Simulation summary

Calculations on Si3 Sn1 [P3m1, trigonal] with r2SCAN yield a unit cell volume of 93.80 Å³ and a number of atoms in the cell of 4.
Calculations on Sr2GaSn [C2/m] with r2SCAN yield a unit cell volume (16 atoms) of 529.1 Å³ and a volume per atom of 33.07 Å³.
Calculations on Br1 I2 Lu1 [P2₁/m, monoclinic] with r2SCAN+D3(BJ) yield a unit cell volume of 294.6 Å³ and a number of atoms in the cell of 8.
Calculations on Ca1 Fe2 O4 [Cmcm, orthorhombic] with r2SCAN yield a unit cell volume (Z = 4) of 297.6 Å³.
With LDA, we obtain for CaRhAs [P213] a unit cell volume of 246.5 Å³ and a number of formula units Z of 4.
With MACE-MPA-0 (machine-learned potential), we obtain for CsI [Fm-3m] a unit cell volume (8 atoms) of 465.2 Å³.
Calculations on Al3 Cu1 [Pm3̄m, cubic] with LDA yield a unit cell volume of 57.50 Å³, a number of formula units Z of 1 and a volume per atom of 14.37 Å³.
Calculations on Cu1 Pt1 Sc1 [Cmcm, orthorhombic] with PBEsol yield a unit cell volume of 192.5 Å³, a number of atoms in the cell of 12 and a volume per atom of 16.04 Å³.